Computed values

DFT-r2SCAN gives the (Fe_Pd + Pd_Fe) defect complex in L12 Pd3Fe (Pm-3m) (charge: 0) a formation energy of a pair of neighbouring anti-site defects of 0.27 eV. DFT-r2SCAN predicts that Au and Zr on each other's sites in ZrAu2 (I4/mmm) (charge: 0) has a formation energy of a pair of neighbouring anti-site defects of 2.12 eV.